DFT results

Task: estimate the r2SCAN meta-GGA result for tetragonal V3WMo4 in P4/mmm.
Answer: volume of the conventional unit cell 117.5 Å³, number of formula units Z 1 and volume per atom 14.69 Å³

Task: estimate the N12 result for orthorhombic IrRuPtNiSi4 in Ima2.
Answer: cell volume 415.5 Å³ and number of atoms in the cell 32

Task: estimate the MACE-MPA-0+D3(BJ) (machine-learned potential) result for cubic SrSnO3 in Pm-3m.
Answer: unit cell volume 68.08 Å³ and number of atoms in the cell 5

Q: What does GGA-PBE give for Si2GeO6 in C2?
A: The volume of the unit cell is 245.7 Å³, the number of atoms in the cell is 18 and the volume per atom is 13.65 Å³.

Task: estimate the r2SCAN meta-GGA result for SrTi2O2 in R-3m.
Answer: cell volume (hexagonal axes) 202.1 Å³, number of formula units Z 3 and volume per atom 13.47 Å³

Q: What does MACE-MPA-0 (machine-learned potential) give for InSn2 in I4/mmm?
A: The cell volume V (6 atoms) is 165.6 Å³.

Q: What does SOGGA give for tetragonal Pb2ZnSnTe4 in P4/mmm?
A: The unit cell volume is 239.2 Å³ and the number of formula units Z is 1.

Q: What does r2SCAN meta-GGA give for cubic V2MoZn in Fm-3m?
A: The volume of the conventional unit cell (16 atoms) is 228.0 Å³ and the volume per atom is 14.25 Å³.

Q: What does r2SCAN meta-GGA give for rhombohedral KTlBa2Br6 in R3?
A: The volume of the conventional unit cell (hexagonal axes, 30 atoms) is 1285 Å³ and the volume per atom is 42.83 Å³.

Q: What does r²SCAN+rVV10 give for Sr3Cd3Sb4 in I-43d?
A: The cell volume V (40 atoms) is 1176 Å³.

Task: estimate the r2SCAN meta-GGA result for gillespite (BaFeSi4O10).
Answer: unit cell volume (Z = 4) 920.3 Å³

Task: estimate the r2SCAN meta-GGA result for trigonal BaY2Si2O8 in P3.
Answer: conventional cell volume 582.7 Å³, number of formula units Z 3 and volume per atom 14.94 Å³

Q: What does r²SCAN+rVV10 give for NiGa in P6/mmm?
A: The cell volume V is 82.38 Å³ and the number of atoms in the cell is 6.

Task: estimate the r2SCAN meta-GGA result for orthorhombic Ag3B5O9 in P2_12_12_1.
Answer: unit cell volume 698.4 Å³, number of formula units Z 4 and volume per atom 10.27 Å³

Task: estimate the r²SCAN+U result for monoclinic Cs2CoFeO6 in Pm.
Answer: volume of the unit cell (10 atoms) 203.6 Å³

Task: estimate the r2SCAN meta-GGA result for tetragonal SrZnO2 in I-4m2.
Answer: cell volume V (Z = 2) 105.5 Å³

Task: estimate the SevenNet-l3i5 (machine-learned potential) result for cubic Rb3CrTe4 in I-43m.
Answer: conventional cell volume 674.1 Å³, number of formula units Z 2 and volume per atom 42.13 Å³

Task: estimate the r2SCAN meta-GGA result for orthorhombic TiTaSi4 in F222.
Answer: unit cell volume 341.2 Å³ and number of formula units Z 4

Task: estimate the r2SCAN meta-GGA result for tetragonal BrF5 in I4.
Answer: conventional cell volume 181.1 Å³ and number of atoms in the cell 12

Q: What does OFR2 give for BiSeI in Pnma?
A: The unit-cell volume is 392.2 Å³ and the number of atoms in the cell is 12.

Q: What does r2SCAN meta-GGA give for orthorhombic LiNd2O3 in Immm?
A: The conventional cell volume (Z = 2) is 161.2 Å³.

Task: estimate the EAM (force field) result for cubic Fe5Co3 in Im-3m.
Answer: volume of the conventional unit cell 183.2 Å³ and number of atoms in the cell 16

Q: What does HISS give for rhombohedral Ta3Ti3Ir2 in R32?
A: The unit-cell volume (hexagonal axes) is 383.8 Å³, the number of atoms in the cell is 24 and the volume per atom is 15.99 Å³.

Task: estimate the r2SCAN meta-GGA result for A15 V3Pd in Pm-3n.
Answer: cell volume V 109.7 Å³ and number of formula units Z 2

Q: What does r2SCAN meta-GGA give for tetragonal La8CoRh5 in I-4?
A: The unit cell volume is 717.4 Å³ and the number of formula units Z is 2.

Q: What does PBE+U give for RhFeO3 in Pnma?
A: The unit cell volume (Z = 4) is 205.8 Å³.

Task: estimate the MACE-MPA-0 (machine-learned potential) result for tetragonal SnGe2S3 in P4/mmm.
Answer: unit cell volume (12 atoms) 262.9 Å³

Q: What does r2SCAN meta-GGA give for tetragonal Zr2Ti2BiSb in I4mm?
A: The volume of the conventional unit cell is 254.4 Å³ and the number of atoms in the cell is 12.

Task: estimate the r2SCAN meta-GGA result for Hf9W4B in P63/mmc.
Answer: cell volume 537.9 Å³ and number of formula units Z 2

Task: estimate the r2SCAN meta-GGA result for NbNi2P2 in P-3m1.
Answer: unit cell volume (5 atoms) 67.35 Å³ and volume per atom 13.47 Å³

Q: What does GGA-PBEsol give for NaCl-type LaTe?
A: The unit-cell volume is 260.9 Å³ and the number of atoms in the cell is 8.

Task: estimate the PET-OMAD-S (machine-learned potential) result for tetragonal TaSbO5 in I4mm.
Answer: unit cell volume 258.5 Å³ and number of atoms in the cell 14